{"formula": "ZrZnIn2", "sg": "P4/mmm", "xc": "DFT-r2SCAN", "states at the Fermi level [per eV per atom]": 0.25}
{"formula": "NiRhPdPt", "sg": "I-4m2", "xc": "r²SCAN+SOC", "magnetic anisotropy constant [MJ/m³]": 1.74, "magnetic anisotropy energy [meV per magnetic atom]": 0.30, "magnetic anisotropy field [T]": 7.3, "magnetic hardness parameter": 2.48, "bound on the energy product [kJ/m³]": 71, "spin magnetisation [T]": 0.60}
{"formula": "Ba2AgCuAs2", "sg": "P-6m2", "xc": "PBEsol+D3(BJ)", "volume [Å³/atom]": 24.4}
{"formula": "CuMg3O4", "sg": "Pm-3m", "xc": "DFT-r2SCAN", "remark": "has imaginary modes; without LO-TO splitting", "top optical phonon [cm-1]": 540}
{"formula": "Ta(110)/LaAlO3(11−20) interface", "xc": "r²SCAN+rVV10 with HSE06 band edges", "electron barrier [eV]": 1.15}
{"formula": "IrP3O9", "sg": "P-1", "xc": "DFT-r2SCAN", "electronic permittivity": 2.78, "ionic permittivity": 1.75, "refractive index": 1.67, "birefringence": 0.132, "reflectance below the gap": 0.063, "electronic polarisability [Å³ per formula unit]": 16.1}
{"formula": "Y3Ba on amorphous ZrO2", "xc": "r²SCAN with HSE06 band edges", "remark": "a learned potential made the glass; doubtful", "hole barrier [eV]": 4.369}
{"formula": "tetragonal pentavanadium trisilicide", "xc": "revTPSS", "spin moment of V [μB]": 0.00}
{"formula": "HfMnAs2", "sg": "P-3m1", "xc": "DFT-r2SCAN", "width of hyperbolic range [eV]": 0.00, "mean interband ε2 from 800 to 2500 nm": 33}
{"formula": "Cs2AgAuBr5Cl", "sg": "Fmm2", "xc": "HSE06@PBE", "calculated band gap [eV]": 1.31}
{"formula": "GaSn2O3(BO3)", "sg": "P-1", "xc": "r²SCAN+rVV10", "volume [Å³/atom]": 11.6}
{"formula": "Rh2ZnB", "sg": "R3m", "xc": "DFT-r2SCAN", "calculated band gap [eV]": 0.00}
{"formula": "Sr3CuTa2O9", "sg": "C2/m", "xc": "r²SCAN+U", "quadrupole coupling size (Ta) [MHz]": 276, "highest NQR line (Ta) [MHz]": 57.2}
{"formula": "BaCuSn2S4", "sg": "Cmcm", "xc": "DFT-r2SCAN", "resistivity times mean free path along worst axis [×10⁻¹⁶ Ω m²]": 62.2}
{"formula": "Nd3AlGe3", "sg": "Cmcm", "case": "spin-orbit: if heavy", "xc": "phonons alone in r²SCAN, at 300 K", "phonon-limited resistivity at 300 K in r2SCAN, with any correction for spin-orbit coupling [μΩ cm]": 89.85, "mean free path of electrons at 300 K in r2SCAN, with any correction for spin-orbit coupling [nm]": 3.8}
{"formula": "rhombohedral C3S", "experiment": "refractive index = 1.722 (hexagonal, at 589 nm, in the basal plane), refractive index = 1.716 (hexagonal, at 589 nm, along c)", "xc": "DFT-r2SCAN", "refractive indices for light polarised (across c)": 1.742, "refractive indices for light polarised (along c)": 1.738}